Ta2MoPt (P4/mmm, tetragonal) | HSEsol | volume of the conventional unit cell (Z = 1) 65.04 Å³
MgTiRhGa (F-43m, cubic) | TM | unit cell volume 237.0 Å³ | number of atoms in the cell 16
KZnF3 (P63/mmc) | r2SCAN | unit-cell volume (30 atoms) 412.2 Å³
Zr8Ir5RhFe2 (Cm, monoclinic) | PBEsol | unit-cell volume (32 atoms) 555.6 Å³
Hf6C3N2O (C2/m) | r2SCAN | unit cell volume (Z = 2) 290.2 Å³
baddeleyite-type TiO2 | r2SCAN | cell volume V (12 atoms) 116.0 Å³
ZrZnCu (P-6m2, hexagonal) | AM05+SOC | unit cell volume (3 atoms) 46.39 Å³
Al3NP2 (P3m1, trigonal) | SevenNet-l3i5+D3(BJ) (machine-learned potential) | volume of the conventional unit cell (6 atoms) 97.33 Å³ | volume per atom 16.22 Å³
Ag16Be8HfSi7Te32 (I-4, tetragonal) | HSEsol | volume of the unit cell 3502 Å³ | number of atoms in the cell 128
Pt3Au (Pm-3m, cubic) | r2SCAN | conventional cell volume (Z = 1) 63.34 Å³
CsCl-type RbBr (Pm-3m, cubic) | PET-OMAD-S (machine-learned potential) | volume of the conventional unit cell 67.59 Å³ | number of formula units Z 1 | volume per atom 33.79 Å³
rutile-type CrO2 | PBEsol | volume of the unit cell 55.81 Å³ | number of formula units Z 2
ordered InP0.5As0.5 (P-4m2, tetragonal) | PBE+D3 | cell volume 111.3 Å³ | number of atoms in the cell 4
CdSe (P63/mmc, hexagonal) | PBE | unit cell volume 95.46 Å³ | number of formula units Z 2 | volume per atom 23.87 Å³
Na2SrThF8 (I-4m2, tetragonal) | r2SCAN | unit cell volume (24 atoms) 354.7 Å³ | volume per atom 14.78 Å³
BiNbO4 (P-1, triclinic) | r2SCAN | volume of the conventional unit cell 330.0 Å³ | number of atoms in the cell 24
MnFe2PtGe2 (P3m1) | PBEsol | unit-cell volume (Z = 1) 78.78 Å³
B3 ZnO | PBEsol | unit cell volume (Z = 4) 94.24 Å³
ScPd6Be (P4/mmm, tetragonal) | r2SCAN | unit cell volume 117.2 Å³ | number of atoms in the cell 8
MgIn4SnSe8 (R3m, rhombohedral) | r²SCAN+rVV10 | cell volume (hexagonal axes, 42 atoms) 1129 Å³ | volume per atom 26.89 Å³
CsTiF4 (Pmna, orthorhombic) | r²SCAN+U | unit-cell volume 211.3 Å³ | number of atoms in the cell 12 | volume per atom 17.61 Å³
LuCuSnS3 (P21/m, monoclinic) | SG4 | cell volume 235.8 Å³ | number of formula units Z 2 | volume per atom 19.65 Å³
Ag8SbAs2 (C2/m, monoclinic) | PBEsol | unit-cell volume (22 atoms) 413.3 Å³
HfTaFeCo (F-43m, cubic) | r2SCAN | unit cell volume 240.3 Å³ | number of atoms in the cell 16
CsCdAuS2 (Cmme, orthorhombic) | vdW-DF3-opt2 | unit cell volume 553.4 Å³ | number of formula units Z 4 | volume per atom 27.67 Å³
YFe2CoH6 (Amm2, orthorhombic) | MACE-MPA-0 (machine-learned potential) (remark: doubtful: it relaxed to a cell whose proportions differ from the given one's by over 8%) | volume of the unit cell 160.4 Å³ | number of formula units Z 2
Ni3Ag2Al (C2/m) | PET-OMat-S (machine-learned potential) (remark: doubtful) | cell volume V (12 atoms) 161.3 Å³
MgCd2S3 (P3m1, trigonal) | PET-OMAD-S (machine-learned potential) | unit-cell volume (12 atoms) 288.3 Å³ | volume per atom 24.02 Å³
Fe3Mo3Ge2 (R32, rhombohedral) | PBEsol | unit-cell volume (hexagonal axes) 313.7 Å³ | number of formula units Z 3 | volume per atom 13.07 Å³
LaWN2 (P4/mmm) | r2SCAN | conventional cell volume (Z = 1) 57.67 Å³
Na2BaPuBr8 (P2/m, monoclinic) | r²SCAN+rVV10 | unit cell volume (Z = 1) 415.4 Å³ | volume per atom 34.62 Å³
Li2BaBiP (I4mm, tetragonal) | PET-MAD-S 1.6 (machine-learned potential) | cell volume V 244.1 Å³ | number of formula units Z 2